Simulation summary

Crystal, Symmetry, Case, Method, Remark, Result
tetragonal LaRhAs (lanthanum rhodium arsenide), I4_1md, "(112) surface plane, Rh termination above La", DFT (r2SCAN), -, work function φ 3.42 eV
rhombohedral CsKIn2F6 (cesium potassium indium fluoride), R3, -, vdW-DF, -, theoretical electronic band gap 3.10 eV
triclinic C10H14B2CdCl4N2O4, P-1, -, r2SCAN+rVV10, -, energy above the convex hull 184 meV/atom; cohesive energy of the solid 4.69 eV per atom; theoretical density 2.06 g/cc
Co2InAg3Au4, Amm2, -, PBEsol+DMFT, not the ground state, maximum long-time d-shell magnetic moment in the paramagnetic phase 1.781 μB; largest instantaneous d-shell magnetic moment 1.922 μB
rhombohedral K2ErIO6, R-3m, -, DFT (r2SCAN), -, dNN(I–O) 1.87 Å; dNN(Er–O) 2.14 Å; dNN(K–O) 2.68 Å
tetragonal BaMg2V2O8 (barium magnesium vanadium oxide), I4_1/acd, -, DFT (r2SCAN), -, Fröhlich α (electrons) 7.37; average longitudinal optical (LO) phonon energy 47 meV
monoclinic Y4RuSb (yttrium ruthenium antimonide), C2/c, -, DFT (r2SCAN), -, magnitude of CQ(Sb) 137 MHz; frequency of the uppermost Sb NQR line 40.8 MHz
triclinic CaBi2F12 (calcium bismuth fluoride), P-1, "(010) surface plane, 2 F termination above Bi, 4 F and Ca", r2SCAN+rVV10, -, energy of occupied surface states above the valence band maximum 0.59 eV; mean in-plane tensile surface stress -0.1 N/m
Sc4RhPd2Au, R-3m, "neutral Rh vacancy, 32-atom cell, from the pure elements", hybrid DFT (HSE06), doubtful: it includes the strain energy of another functional's geometry, formation enthalpy 2.76 eV
cubic Mn4GaSe8 (manganese gallium selenide), F-43m, -, DFT (r2SCAN), -, d ln μ/d ln V of the magnetic moment μ 0.49; bulk modulus 50.9 GPa
"AlAs1−xSbx (x = 0.25)/CdS1−xSex (x = 0.4375) interface, strained to GaP0.3125Sb0.6875 (110)", -, -, HSE06+SOC, this method failed a lab check: barrier for electrons, barrier height for electrons going from the first layer to the second layer -0.928 eV
hexagonal Cs2NaAs (cesium sodium arsenide), P6_3/mmc, -, r2SCAN+rVV10, -, energy offset between the first and second valence bands 0.00 eV
monoclinic Rb3RhF6 (rubidium rhodium fluoride), C2/m, -, DFT (r2SCAN), -, dNN(Rh–F) 1.99 Å; dNN(Rb–F) 2.66 Å
orthorhombic intermetallic LuFe4Zn8, Fmm2, -, DFT (PBE), -, "theoretical lowest unoccupied minus highest occupied band energy on the Brillouin-zone sampling grid (can exceed the band gap, 0 if smaller than 0.1 eV) 0.00 eV"
stannite Cu2CdSnS4, I-42m, Al on Sn's site, hybrid DFT (HSE06), -, (0/-) acceptor level above the valence band 0.06 eV; (0/-) acceptor level below the conduction band 1.12 eV
rock-salt HgSe, -, -, DFT (r2SCAN), -, D(EF) 0.59 per eV per atom
monoclinic Sc2Te2Se, Cc, -, AM05, -, cell volume per atom 27.7 Å3/atom
tetragonal intermetallic CaY2Zn2Au, I4mm, -, optB86b-vdW, -, DOS near EF (about ±0.4 eV) 0.716 states/eV per atom
orthorhombic Ta5B6 (tantalum boride), Cmmm, dilute Cr solute, DFT (r2SCAN), -, enthalpy of solution of Cr 0.14 eV; solution energy of Cr at the solubility limit 0.52 eV; V(cell with one Cr solute) − V(pristine cell) -3.6 Å^3
monoclinic Ba2ZnGaN (barium zinc gallium nitride), P2_1/m, -, r2SCAN+rVV10, "metallic, and in good metals electrons carry most of the heat", K/G 2.44; longitudinal sound velocity 3.36 km/s; transverse acoustic velocity 1.73 km/s; average sound velocity 1.94 km/s; Debye temperature θD 192 K; minimum phonon thermal conductivity 0.42 W m-1 K-1
orthorhombic BaSrMgTe3 (barium strontium magnesium telluride), Pnma, -, r2SCAN+rVV10 shifted to the HSE06 gap, -, theoretical absorption onset energy minus bandgap 0.42 eV; direct absorption edge (α = 10 μm⁻¹) 3.44 eV; direct contribution to the absorption coefficient at 589 nm 0.00 per μm; theoretical maximum power conversion efficiency of a 0.5 μm thick solar cell from direct absorption 6.9 %
Pr3CoGe2, Pnma, -, DFT (r2SCAN), -, N_5d(EF) of Pr in states/(eV·Pr atom) 0.50; N_3d(EF) of Co in states/(eV·Co atom) 0.68; N_4s(EF) of Ge in states/(eV·Ge atom) 0.008; N_4p(EF) of Ge in states/(eV·Ge atom) 0.23
V4Ru3Pt2, C2/m, -, DFT (r2SCAN), -, net magnetization 0.20 T; DOS spin polarization at EF 22 %
tetragonal AgMg2AlS4 (silver magnesium aluminum sulfide), I-42m, -, DFT (r2SCAN), signs depend on the cell's orientation, piezo constant e14 -0.29 C/m2; piezo constant e36 -0.23 C/m2
orthorhombic intermetallic V13Mo3, Amm2, -, DFT (r2SCAN), -, N_3d(EF) of V in states/(eV·V atom) 1.31; N_4d(EF) of Mo in states/(eV·Mo atom) 0.54
Lu2CCl2, R-3m, -, hybrid DFT (HSE06), -, theoretical electronic band gap 1.70 eV
orthorhombic Zr4BN, Imma, -, DFT (r2SCAN), -, interband part of Im ε(ω) at a photon energy of 3 eV 9.6; interband part of Im ε(ω) at a photon energy of 5 eV 7.9
monoclinic Ba2Ti6O13 (barium titanium oxide), C2/m, element: Ti, PBEsol+U+V (U and V by linear response), -, energy gap at the PBEsol+U+V level 2.20 eV
PbBi3, R-3m, -, r2SCAN+rVV10, -, heat of formation 0.06 eV per atom
orthorhombic ScInS3 (scandium indium sulfide), Cmc2_1, substitutional vanadium impurity at the Sc site, r2SCAN+rVV10 with HSE06 band edges, -, "ZPL for capture of a valence-band hole (initial charge state -1) 1.46 eV; structural relaxation energy after a defect of charge -1 captures a hole 0.27 eV; average phonon energy for hole capture in charge state -1 35 meV; Huang–Rhys factor S (lower bound, hole capture, q = -1) 7.7; classical barrier height Eb for nonradiative h⁺ capture at q = -1 1.32 eV; free-to-bound emission peak (radiative hole capture, initial q = -1) 1.19 eV"
monoclinic AuSb4 (gold antimonide), P2_1/c, -, r2SCAN+rVV10, -, C_abs/V of a small sphere in water (400–700 nm) 12 μm²/μm³; C_abs/V of a small sphere in water (700–1350 nm) 4.6 μm²/μm³
monoclinic Li2ScPaTe4 (lithium scandium protactinium telluride), P2/m, -, r2SCAN+rVV10, -, average net Bader charge per Li atom 0.90 e; average net Bader charge per Sc atom 1.64 e; average net Bader charge per Pa atom 1.74 e; average net Bader charge per Te atom -1.30 e